vdW-DF3-opt2 run on SiSe2 (silicon diselenide) in Fdd2 finished: theoretical band gap Eg = 2.14 eV; vs expt.: SiSe2 (phase not stated): band gap 2.4 eV
r2SCAN run on Sc4NiIr2 in R-3m (remark: metallic, and in good metals electrons carry most of the heat) finished: Pugh's ratio B/G = 2.50, longitudinal sound velocity = 4.89 km/s, transverse wave speed cT = 2.50 km/s, average sound velocity = 2.80 km/s, Debye temperature θD = 316 K, amorphous limit of the lattice thermal conductivity = 0.79 W/(m·K)
r2SCAN run on Hf2ZrInN in P4/mmm finished: N_5d(EF) of Hf in states/(eV·Hf atom) = 0.61, N_4d(EF) of Zr in states/(eV·Zr atom) = 0.51, N_5s(EF) of In in states/(eV·In atom) = 0.015, N_5p(EF) of In in states/(eV·In atom) = 0.13, N_2p(EF) of N in states/(eV·N atom) = 0.058
r2SCAN+rVV10 run on AuGaBrCl3 in P1 finished: effective mass of electrons in the [1−10] direction = 0.28 m₀, electron effective mass at 8° from c* = 0.68 m₀, me* (13° from [110]) = 0.83 m₀
r2SCAN with spin–orbit coupling run on InSe2 in C2/m, n-type conduction (remark: The undoped crystal's own electrons and holes change the coefficient by 10 μV/K or more up to 10¹⁸ per cm³ at 600 K and up to 10¹⁹ at 900 K, and the second set's often at heavier doping and lower temperature too. Those values hang on the gap, and on giving electrons and holes the same relaxation time. r2SCAN usually makes a gap too narrow. HSE06 gives these bands a gap of 0.87 eV) finished: 600 K Seebeck coefficient when doped to 1e+18 carriers per cubic centimeter = -394 μV K⁻¹, 600 K Seebeck coefficient when doped to 1e+19 carriers per cubic centimeter = -238 μV K⁻¹, 600 K Seebeck coefficient when doped to 1e+20 carriers per cubic centimeter = -147 μV K⁻¹, 600 K Seebeck coefficient when doped to 1e+21 carriers per cubic centimeter = -80 μV K⁻¹
SG4 run on SrPdO3 in P6_322 finished: theoretical Eg (direct) = 1.850 eV
r2SCAN run on SrCu2GeS4 in C2 finished: me* (DOS) = 0.50 m₀, effective density of states at the conduction band edge at 300 K = 9e+18 cm^-3, energy of the next conduction band above the lowest one = 1.74 eV, mh* = 1.0 m₀, DOS effective mass m*_DOS (holes) = 1.1 m₀, effective density of states for holes at T = 300 K = 2.8e+19 cm^-3
r2SCAN run on Ba2Sr2Mg in I4/mmm finished: fractional change in magnetic moment per fractional change in volume = 1.61, bulk modulus of elasticity = 12.1 GPa
LDA run on MnAu2Ag(100) surface in I-4m2, 6.0 Å slab finished: surface energy = 1.80 J/m^2
r2SCAN run on Sc2Zr3N4 in P-3m1 finished: photon-energy span of the hyperbolic band = 0.00 eV, C* (CIE L*C*h) = 18, L* value = 67, CIELAB a* = 6, CIE b* = 17, smallest principal value of ħω_p = 2.78 eV
r2SCAN+rVV10 run on tetragonal Nb3Si(100) on top of orthorhombic TlF(100) (remark: this method failed a lab check: work of separation) finished: W_sep = 1.31 J/m^2
r2SCAN run on Co3S8 in R-3 finished: N_3d(EF) of Co in states/(eV·Co atom) = 0.37, N_3p(EF) of S in states/(eV·S atom) = 0.096
r2SCAN+rVV10 run on PaOAt3 in C2/m finished: heat of formation = -1.69 eV/atom
r2SCAN run on Sc2ZrN3 in P-3m1, neutral Zr vacancy, Zr-rich regime finished: E_form = 4.03 eV
r2SCAN+rVV10 run on CuSeO3 (copper selenite) in C2/m finished: nearest-neighbour Se–O distance = 1.69 Å, nearest-neighbour Cu–O distance = 1.91 Å
r2SCAN run on LiCa2Pt4Si3 in P-4m2 finished: ρλ along the worst axis = 28.6 ×10⁻¹⁶ Ω m²
r2SCAN run on LaAuOS in P21 finished: average electron effective mass = 1.50 m₀
r2SCAN run on Y2Ru5GeSi2 in P4/mbm finished: mean atoms-in-molecules (AIM) basin volume for Y = 13.5 Å3, mean atoms-in-molecules (AIM) basin volume for Ru = 18.7 Å3, mean atoms-in-molecules (AIM) basin volume for Ge = 15.2 Å3, mean atoms-in-molecules (AIM) basin volume for Si = 10.6 Å3
r2SCAN run on Sc2Rh3Ir3B4 in P2/m, 193Ir Mössbauer resonance finished: mean isomer shift δ with respect to metallic iridium = -0.03 mm/s
AM05 run on tetragonal calcium titanate in I4/mcm finished: theoretical band gap Eg = 2.28 eV; vs expt.: CaTiO3 (Pnma): band gap 3.4 eV (ceramic, approximate)
HSE03 run on PbFBr, two-dimensional (2D) nanosheet finished: electron affinity χ = 3.90 eV
MACE-MPA-0 (machine-learned potential) run on NiAuIn in Imma, ε = +3% along [010], all other strain components zero finished: strain energy Es = 5.536 meV/atom, longitudinal stress in uniaxial tension (+) or compression (−) = 3.010 GPa
r2SCAN run on Mg2CoIr5B2 in P4/mbm (remark: metallic, and in good metals electrons carry most of the heat) finished: Pugh's ratio B/G = 2.29, longitudinal sound velocity = 5.14 km/s, transverse wave speed cT = 2.70 km/s, average sound velocity = 3.02 km/s, Debye temperature θD = 385 K, amorphous limit of the lattice thermal conductivity = 1.1 W/(m·K)
MACE-MPA-0 (machine-learned potential) run on NbIrNiZn in I-4m2, Li atom occupying a Ni lattice site, 1/8 substitution finished: energy of substitution = 0.44 eV
PBEsol run on Ti2PtAl3 in R-3m finished: lowest optical phonon frequency at Γ (imaginary shown as negative) = 90.70 cm-1
PET-OMat-S (machine-learned potential) run on Ca2VInAl2S8 in P-42m finished: lowest optical phonon frequency at Γ (imaginary shown as negative) = 68.38 cm-1
r2SCAN+rVV10 run on CoMnTe2 in P-4m2 finished: 5p-projected electron count per Te site in the occupied bands = 4.5, normalized first moment of the occupied Te 5p projected density of states about EF = -3.15 eV
HSE06 with spin–orbit coupling run on junction between GaN and AlN on a (0001) Al0.625Ga0.375N substrate (remark: this method failed a lab check: barrier for holes) finished: hole barrier from GaN into AlN = 0.732 eV; vs expt.: the interface of AlN with GaN (wurtzite): valence band offset 0.6 eV (GaN's edge is the higher, film, GaN grown on AlN, c-plane sapphire substrate, XPS)
HSE06 run on Hf2AgN in P6_3/mmc finished: theoretical band gap Eg = 0.00 eV
r2SCAN+rVV10 shifted to the HSE06 gap run on Tl2GeS3 in P-1 finished: static index of refraction (electronic only) = 2.64, ε_inf = 6.95, n(589 nm) = 2.90, static electronic birefringence = 0.197, birefringence Δn at 589 nm = 0.284, threshold energy for direct absorption of 1 per micrometer = 2.58 eV
r2SCAN with HSE06 band edges run on WSi2/AlSb(110) Schottky contact (remark: this method failed a lab check: a barrier's change between two contacts on one III–V crystal; this method failed a lab check: a barrier's change between two nitrides or other such compounds on Si or Ge) finished: n-SBH = 0.812 eV, p-SBH = 0.759 eV
r2SCAN, at 300 K with vibrations run on MgHf3N4 in R-3m finished: phonon-corrected volume V at 300 K from the r2SCAN meta-GGA = 11.51 A^3/atom